First-principles data

compound	symmetry	case	method	remark	result
sinoite (N2OSi2)	-	O-on-N antisite paired with a N-on-O antisite	HSE	-	metastable transition level ε(0/−1) measured from the VBM 5.71 eV; metastable transition level ε(0/−1) measured down from the CBM 0.90 eV; metastable transition level ε(−1/−2) measured from the VBM 4.34 eV; metastable transition level ε(−1/−2) measured down from the CBM 2.27 eV
beta-Ga2O3	-	vacant Ga site paired with substitutional Ca on the Ga site	HSE	Ca_Ga–v_Ga(0) can rearrange into a lower defect; Ca_Ga–v_Ga can rearrange into a lower defect	metastable transition level ε(+1/0) measured from the VBM 0.38 eV; metastable transition level ε(+1/0) measured down from the CBM 3.81 eV
monoclinic indium gallium zinc oxide InGaZnO4	P2/m, #10	H at an interstitial site paired with a vacant Ga site, an ordered alloy	HSE	-	metastable transition level ε(−1/−2) measured from the VBM 1.25 eV; metastable transition level ε(−1/−2) measured down from the CBM 1.74 eV
zinc-blende InP	F-43m	Sn on In's site next to a vacancy of P	HSE	-	metastable transition level ε(+2/+1) measured from the VBM 0.95 eV; metastable transition level ε(+2/+1) measured down from the CBM 0.40 eV; metastable transition level ε(+1/0) measured from the VBM 0.65 eV; metastable transition level ε(+1/0) measured down from the CBM 0.70 eV
wurtzite AlN	P63mc	O on N's site next to S on N's site	PBE0	-	metastable transition level ε(+2/+1) measured from the VBM 4.68 eV; metastable transition level ε(+1/0) measured from the VBM 4.67 eV
cubic O3Y2	Ia-3, #206	substitutional N on the O site	r²SCAN	-	metastable transition level ε(+4/+3) measured from the VBM 0.43 eV; metastable transition level ε(+3/+2) measured from the VBM 0.45 eV; metastable transition level ε(+2/+1) measured from the VBM 1.24 eV; metastable transition level ε(+1/0) measured from the VBM 0.58 eV
gallium nitride GaN	-	substitutional Mn on the Ga site paired with substitutional F on the N site	r²SCAN	-	metastable transition level ε(0/−1) measured from the VBM 2.35 eV
CuAu-I ordered As2GaIn	P-4m2, #115	gallium–arsenic divacancy, an ordered alloy	HSE	-	metastable transition level ε(0/−1) measured from the VBM 0.54 eV; metastable transition level ε(0/−1) measured down from the CBM 0.09 eV; metastable transition level ε(−1/−2) measured from the VBM 0.36 eV; metastable transition level ε(−1/−2) measured down from the CBM 0.26 eV
monoclinic O2Zr	-	H at an interstitial site paired with H at an interstitial site	r²SCAN	-	metastable transition level ε(−1/−2) measured from the VBM 2.66 eV
alpha-Al2O3	R-3c	Mg on Al's site next to interstitial Cu	HSE	Mg_Al–Cu_i can rearrange into a lower defect	metastable transition level ε(0/−1) measured from the VBM 8.01 eV; metastable transition level ε(0/−1) measured down from the CBM 0.10 eV
zinc oxide ZnO	-	vacant O site paired with substitutional Cl on the O site	r²SCAN	-	metastable transition level ε(+3/+2) measured from the VBM 0.58 eV; metastable transition level ε(+2/+1) measured from the VBM -0.07 eV
gallium arsenide GaAs	-	vacant Ga site paired with substitutional Mg on the Ga site	r²SCAN	Mg_Ga–v_Ga can rearrange into a lower defect	metastable transition level ε(−1/−2) measured from the VBM 0.30 eV
HfZrO4	Pc	Ta on Hf's site next to a vacancy of Zr, an ordered alloy	r²SCAN	Ta_Hf–v_Zr can rearrange into a lower defect	metastable transition level ε(−1/−2) measured from the VBM 1.04 eV; metastable transition level ε(−2/−3) measured from the VBM 0.87 eV
α-quartz O2Si	P3_221, #154	F at an interstitial site paired with substitutional S on the O site	HSE	-	metastable transition level ε(+2/+1) measured from the VBM 0.10 eV; metastable transition level ε(+2/+1) measured down from the CBM 7.68 eV
zinc-blende GeSi	-	F at an interstitial site paired with substitutional Sn on the Ge site, an ordered alloy	r²SCAN	Sn_Ge–F_i(0) may not be converged	metastable transition level ε(+1/0) measured from the VBM 0.30 eV; metastable transition level ε(0/−1) measured from the VBM 0.03 eV